At the Meep, on r²SCAN with the gap of G₀W₀@r²SCAN level, SrTa2N4 (P21) (gap: G0W0, wavelength: 193, period: 100, width: 30, height: 150) shows a polarization extinction ratio (PER) of the wire grid at 193 nm of 48.3 dB and a TM transmittance of the wire-grid polarizer at 193 nm of 27 %.

According to r²SCAN, orthorhombic intermetallic Ca3Mg4Pt4 (Immm) has a Ca 3d projected DOS at the Fermi level (states/eV per Ca atom) of 0.24 and a Pt 5d projected DOS at the Fermi level (states/eV per Pt atom) of 0.12.

At the r²SCAN and HSE06 level, BaAgZnF6 (C2) shows a wavenumber of the highest-lying longitudinal polar phonon of 476 cm^-1.

According to TASK, rhombohedral ordered Ga0.2Al0.8P0.8As0.2 (R3m) has a calculated E_g (direct) of 2.886 eV.

At the PBEsol+D3(BJ) level, rhombohedral AsBa2Br (R-3m) shows a lowest optical phonon frequency at Γ (imaginary shown as negative) of 84.61 cm^-1.

According to r²SCAN, monoclinic barium strontium rhodium oxide (BaSr2RhO6) (P2_1/c) has an electron band mass of 6.60 m_0.

According to r²SCAN, monoclinic intermetallic Hf2Zn2Ga (C2/m) has an average imaginary part of the interband relative permittivity (800–2500 nm) of 37.

At the r²SCAN level, orthorhombic intermetallic Sr2PtGa3 (Fmmm) shows a N(E_F) of 0.55 per eV per atom.

At the r²SCAN+U level, Zn2MnF6 (R3) shows a mean Bader charge on zinc atoms of 1.52 e, a mean Bader charge on manganese atoms of 1.66 e and a mean Bader charge on fluorine atoms of -0.78 e.

According to r²SCAN+rVV10, mackinawite (FeS) (P4/nmm) (at 300 K) has a frequency at which the normalised accumulated lattice thermal conductivity for 100 nm crystallites reaches 50% of 68 cm^-1 and a frequency at which the normalised accumulated lattice thermal conductivity for 100 nm crystallites reaches 90% of 151 cm^-1.

According to r²SCAN, orthorhombic nickel palladium germanide (NiPd3Ge2) (Ibam) has a C_abs/V of a small sphere in water (400–700 nm) of 16 μm²/μm³ and a C_abs/V of a small sphere in water (700–1350 nm) of 4.2 μm²/μm³.

At the DFT-LDA level, monoclinic ordered Zr0.25Ti0.75Si0.75Ge0.25 (Pm) (+3.6% shear strain between [100] and [010]) shows an electronic density of states near the Fermi level (within about 0.2 eV) of 0.400 states/eV per atom.